Formula; Space group; Functional; Net magnetic moment [μB/atom]
PdFe5Pt2; Imm2, orthorhombic; PBEsol; 1.8
Al3AuFe3Cs4H18; P2/m, monoclinic; r²SCAN+rVV10; 0.0